Calculated properties

compound	symmetry	case	functional	remark	result
ordered LaHg$_3$Si$_{0.5}$Ge$_{0.5}$	Amm2	-	HISS	-	computed band gap 0.00 eV
CuFeAlO$_4$	P2$_1$	-	r²SCAN+U	-	vib. free energy (50 K) 73 meV/atom; vib. free energy (100 K) 72 meV/atom; vib. free energy (200 K) 65 meV/atom; vib. free energy (298 K) 52 meV/atom; vib. free energy (600 K) -24 meV/atom; vib. free energy (1000 K) -179 meV/atom
CrFe$_2$Pt	I4/mmm	-	r²SCAN	-	cell volume per atom 13.3 A^3/atom
ordered Ge$_{0.1875}$Si$_{0.8125}$	P1	($\bar{2}$11) face, Ge$_2$Si$_6$ termination above GeSi$_7$, from the bulk band edges	r²SCAN	-	VBM depth below vacuum 5.03 eV
LaNi$_2$Zn$_2$	I4/mmm	-	r²SCAN	-	La 5d PDOS at E$_F$ (states/eV/La atom) 0.68; La 4f PDOS at E$_F$ (states/eV/La atom) 0.082; Ni 3d PDOS at E$_F$ (states/eV/Ni atom) 0.50; Zn 3d PDOS at E$_F$ (states/eV/Zn atom) 0.009
stannous sulfide	Cmc2$_1$	-	r²SCAN+rVV10 and r²SCAN	-	max. thickness-shear k² 23.2 %; largest effective transverse piezoelectric coefficient of a clamped film 2.02 C/m2; energy harvesting figure of merit in the optimum orientation 10.4 GPa
Y$_6$CAs$_2$	P2$_1$/c	-	r²SCAN	metallic, and in good metals electrons carry most of the heat	bulk-to-shear modulus ratio 1.58; longitudinal sound velocity 4.80 km/s; S-wave velocity V$_S$ 2.81 km/s; Debye velocity 3.12 km/s; Debye temperature θ$_D$ 318 K; amorphous limit of the lattice thermal conductivity 0.68 W/(m·K)
Ba$_2$MgSeO$_6$	Fm$\bar{3}$m	-	r²SCAN	without LO-TO splitting	top zone-centre optical mode 675 cm-1
AuRhBr4	C2/c	-	r²SCAN+rVV10	-	V$_{zz}$ at the Rh nucleus 2.24 ×10²¹ V/m²; quadrupole asymmetry parameter for rhodium 0.11
KInTe2	I4/mcm	-	r²SCAN + SOC	The undoped crystal's own electrons and holes change the coefficient by 10 μV/K or more up to 10¹⁸ per cm³ at 900 K, and the second set's often at heavier doping and lower temperature too. Those values hang on the gap, and on giving electrons and holes the same relaxation time. r2SCAN usually makes a gap too narrow. HSE06 gives these bands a gap of 1.58 eV	Seebeck coefficient S$_a$ of the undoped material at 900 K -322 uV/K; S$_c$ (undoped, 900 K) -487 uV/K
Ba2PN3	Cmce	-	r²SCAN	-	effective mass of electrons 0.94 mₑ
Zr$_2$Mn	C2/m	-	r²SCAN	-	minimum Mn–Mn interatomic distance 2.76 Å; distance between the nearest zirconium and manganese atoms 2.83 Å
Ac$_2$Zr$_2$O$_7$	Fd$\bar{3}$m	-	r²SCAN	-	V$_{zz}$ at the Ac nucleus -36.8 ×10²¹ V/m²; quadrupole asymmetry parameter for actinium 0.00; V$_{zz}$ at the Zr nucleus 8.32 ×10²¹ V/m²; quadrupole asymmetry parameter for zirconium 0.00; Zr NQCC (absolute value) 35.4 MHz; highest Zr NQR frequency 10.6 MHz
Ca$_2$RhPt$_2$	Immm	-	r²SCAN	-	reflectance at a wavelength of 450 nm 52 %; reflectance at a wavelength of 550 nm 50 %; reflectance at a wavelength of 633 nm 51 %; reflectance at a wavelength of 650 nm 52 %
DyAl	Pbcm	-	r²SCAN	-	(1/ρ)(dρ/dT) at 300 K 0.36 % per K; resistivity ρ at T = 77 K 13 micro-ohm cm; 8 nm wire resistivity at 300 K along the best of three axes 60 micro-ohm cm; current-weighted MFP at 300 K 4.4 nm; Drude scattering time τ at 300 K 13 fs; electronic thermal conductivity from the Wiedemann–Franz law at 300 K 10 W/(m·K)
SrLa$_2$As$_3$	P$\bar{3}$m1	-	r²SCAN+rVV10	-	C11 90.9 GPa; C12 38.2 GPa; C13 47.1 GPa; C33 78.8 GPa; C44 36.9 GPa; C14 15.6 GPa
Y$_3$H$_3$I$_2$ClBr$_3$	Cm	-	r²SCAN+D3(BJ)	-	hole effective mass (harmonic mean over directions) 1.516 mₑ
PoCO$_3$	R3m	-	HSE06 with spin-orbit coupling	-	relative weight of the Rashba component in the HSE06 valence-band-edge spin texture 0.00 %
NiPtO$_3$	R$\bar{3}$	(01$\bar{1}$2) face, on: cation, u: Ni 6	r²SCAN+U with 6 eV on Ni	-	adsorption energy of NH$_3$ at a cation site -2.49 eV
BaPdAl$_4$	Cmcm	-	r²SCAN	-	small-sphere absorption in water over the 400–700 nm range 16 μm²/μm³; small-sphere absorption in water over the 700–1350 nm range 4.2 μm²/μm³
C$_{14}$H$_{11}$CsO$_4$	C2/c	-	r²SCAN+rVV10	-	V$_{zz}$ at the Cs nucleus 5.84 ×10²¹ V/m²; quadrupole asymmetry parameter for cesium 0.75; Cs NQCC (absolute value) 0.484 MHz; highest Cs NQR frequency 0.098 MHz
C15 ScCo$_2$	-	(100) face, half a plane of Co termination above Sc	r²SCAN	-	sphere-integrated magnetic moment of the topmost cobalt atoms 1.77 μ_B; sphere-integrated magnetic moment of the topmost scandium atoms 0.45 μ_B
InSnSiSb	R3m	-	r²SCAN+rVV10	-	net magnetization 0.00 Bohr magnetons per atom
MgTlSb	Pnma	-	r²SCAN+rVV10	-	rate of change of the band gap with pressure -53.6 meV/GPa; computed change in band gap per unit volumetric strain 2.00 eV; computed derivative of the smallest direct gap with respect to ln V 1.12 eV; bulk modulus (K) 37.3 GPa
monoclinic CuF2	P21/c	-	r²SCAN	-	one-dimensional rms displacement of Cu atoms at 0 K 0.043 Å; one-dimensional rms displacement of F atoms at 0 K 0.064 Å
Ni$_6$SiAs	Cmcm	(110) face, NSP calculation	r²SCAN	-	vacuum work function 4.66 eV
Rb$_2$Au$_{12}$Sn$_7$	P$\bar{6}$	-	r²SCAN	-	enthalpy of formation -0.15 eV per atom
LiCaN	Pnma	electrons	r²SCAN + SOC	-	maximum PF/τ at 900 K with a Seebeck coefficient of at least 100 μV/K in magnitude 12 ×10¹⁰ W/(m K² s)
Ta$_4$Pd$_4$AgAu$_3$	C2	-	WC	-	density of electronic states g(E) within roughly 0.4 eV on either side of the Fermi level 0.475 states/eV per atom
Sc$_3$NiRh	P2$_1$/m	-	r²SCAN	-	enthalpy of formation -0.58 eV per atom
BaNiRuO6	C2	-	r²SCAN+U	-	spacing between the uppermost valence band and the next one of like spin 0.01 eV
ZrZnGa	P6$_3$/mmc	-	r²SCAN	-	enthalpy of formation -0.56 eV per atom